compound; space group; case; method; remark; result
CoAs2; Pnnm; (001) surface, ending in CoAs2 over CoAs2; r²SCAN; -; "shift of the outer Co atoms toward the vacuum, relative to the slab midplane -0.26 Å; shift of the outer As atoms toward the vacuum, relative to the slab midplane -0.06 Å"
BeZnSi2P4; I-4, tetragonal; -; r²SCAN; -; "elastic stiffness constant C33 164.0 GPa; elastic stiffness constant C44 84.34 GPa; Poisson's ratio (Voigt–Reuss–Hill average) 0.217; longitudinal wave velocity of the polycrystalline aggregate 7.923 km s⁻¹; shear sound speed (polycrystalline) 4.763 km s⁻¹; θD from elastic constants 600.9 K"
dimolybdenum pentoxide; Cccm, orthorhombic; -; r2SCAN+U; -; calculated lowest direct bandgap 1.43 eV
Fr2GeF6; P-3m1, trigonal; -; r²SCAN; -; splitting of the top two valence bands 0.00 eV
RhSbO4; Cmmm, orthorhombic; -; r²SCAN; -; "mean atoms-in-molecules (AIM) charge on Rh 1.51 e; mean atoms-in-molecules (AIM) charge on Sb 3.05 e; mean atoms-in-molecules (AIM) charge on O -1.14 e"
YSe3O9; Cc, monoclinic; -; r²SCAN; -; "nearest-neighbour bond length d(Se–O) 1.61 Å; nearest-neighbour bond length d(Y–O) 2.22 Å"
KLiCrSe3; P21/m, monoclinic; -; r²SCAN; -; ΔEf -1.02 eV atom⁻¹
Ba2LaTaO6; C2/m, monoclinic; n-type carriers; r2SCAN + SOC; -; "(PF/τ)_max (300 K) 15 ×10¹⁰ W/(m K² s); (PF/τ)_max (600 K) 45 ×10¹⁰ W/(m K² s); (PF/τ)_max (900 K) 72 ×10¹⁰ W/(m K² s)"
Mn3Ta2O8; I41/a, tetragonal; -; AM05; -; calculated lowest direct bandgap 1.54 eV
RbLaCdTe3; Cmcm; -; r2SCAN+rVV10; -; volume 37.4 Å³ per atom
ordered W0.5Mo0.5Se0.5S1.5; P3m1, trigonal; -; r2SCAN + SOC; The undoped crystal's own electrons and holes change the coefficient by 10 μV/K or more up to 10¹⁹ per cm³ at 900 K, and the second set's often at heavier doping and lower temperature too. Those values hang on the gap, and on giving electrons and holes the same relaxation time. r2SCAN usually makes a gap too narrow. HSE06 gives these bands a gap of 1.08 eV; "thermoelectric power of the undoped crystal at 600 K -106 μV/K; thermoelectric power of the undoped crystal at 900 K -58 μV/K"
Sc2SiTe; R-3m, rhombohedral; temperature: 300, mass of: Te, mass: 28.1; Boltzmann equation in r2SCAN, with Te's mass set to 28.1; "without scattering by electrons; metallic, and in good metals electrons carry most of the heat; the lattice part leaves out scattering by electrons, so may be too high"; "average lattice thermal conductivity at 300 K (BTE, r2SCAN) with the atomic mass of one element changed 18.76 W m⁻¹ K⁻¹; lattice thermal conductivity along the most conductive direction at 300 K (BTE, r2SCAN, atomic mass of one element changed) 19.48 W m⁻¹ K⁻¹; lowest directional κL at 300 K (r2SCAN, phonon BTE, mass of one element altered) 17.31 W m⁻¹ K⁻¹; κ_lat anisotropy ratio (max/min) at 300 K from the r2SCAN phonon BTE with mass substitution on a single element 1.13; orientationally averaged lattice thermal conductivity κl at 300 K with monoisotopic elements and mass substitution on one species (Peierls–Boltzmann equation, r2SCAN) 18.92 W m⁻¹ K⁻¹; lattice thermal conductivity along the a axis at 300 K from the Boltzmann transport equation in r2SCAN with the atomic mass of one element changed 19.48 W m⁻¹ K⁻¹"
melt-quenched amorphous Ta0.5Ba0.3Al0.2O1.85; -; -; r2SCAN+rVV10; a learned potential made the glass; "constant-volume specific heat (harmonic approximation, 500 K) 0.377 J g⁻¹ K⁻¹; constant-volume specific heat (harmonic approximation, 600 K) 0.390 J g⁻¹ K⁻¹"
Zr3TiZn2; P4/mmm; -; r²SCAN; -; ρλ along the worst axis 31.4 ×10⁻¹⁶ Ω m²
MgZr4S8; C2/m; -; r²SCAN; -; "mean atoms-in-molecules (AIM) charge on Mg 1.71 e; mean atoms-in-molecules (AIM) charge on Zr 2.06 e; mean atoms-in-molecules (AIM) charge on S -1.25 e"
Mn3Pb; P63/mmc, hexagonal; -; r²SCAN; without LO-TO splitting; highest phonon wavenumber at q = 0 (without LO–TO splitting) 209 cm⁻¹
CaRhPd2Ga4; R-3m, rhombohedral; -; r²SCAN; -; "avg. Bader vol. (Ca) 15.1 Å³; avg. Bader vol. (Rh) 16.6 Å³; avg. Bader vol. (Pd) 20.4 Å³; avg. Bader vol. (Ga) 16.9 Å³"
LaPt3AuB; P6/mmm, hexagonal; -; r²SCAN; -; "plasma frequency 4.41 eV; r.m.s. Fermi speed 6.08 ×10⁵ m/s; product of resistivity and mean free path 16.3 ×10⁻¹⁶ Ω m²; plasma frequency along the direction where it is lowest 3.90 eV; maximum Drude plasma frequency 5.30 eV; figure of merit ρλ along the optimal transport axis 13.0 ×10⁻¹⁶ Ω m²"
Pd3InAl2; P4/mmm, tetragonal; -; r²SCAN; -; "spectral reflectance R(λ) at 450 nm 38 %; spectral reflectance R(λ) at 550 nm 38 %; spectral reflectance R(λ) at 633 nm 67 %; spectral reflectance R(λ) at 650 nm 73 %"
Nb2V2PdIn; Cmm2, orthorhombic; superlattice period 2 + 2; vdW-DF-cx; doubtful: it includes the strain energy of another functional's geometry; ΔEf -0.12 eV atom⁻¹
CuRuAl12; R-3; -; MACE-MPA-0 (machine-learned potential); -; lowest ω_opt(Γ) (< 0 if imaginary) 55.93 cm⁻¹
YMg11Al; C2/m; -; r²SCAN; -; "plasma frequency 4.31 eV; r.m.s. Fermi speed 6.80 ×10⁵ m/s; product of resistivity and mean free path 19.4 ×10⁻¹⁶ Ω m²; plasma frequency along the direction where it is lowest 3.82 eV; maximum Drude plasma frequency 5.13 eV; figure of merit ρλ along the optimal transport axis 14.4 ×10⁻¹⁶ Ω m²"
Rb2SnAs2S6; P-3, trigonal; -; r2SCAN+rVV10; -; "ΔE_hull 0.0 meV per atom; cohesive energy 3.45 eV atom⁻¹; D_calc 3.59 g/cm^3; E_form (SOC) -0.748 eV atom⁻¹"
ordered CdTe0.25Se0.75; P-43m, cubic; -; r2SCAN and r2SCAN+rVV10; -; static relative permittivity 10.2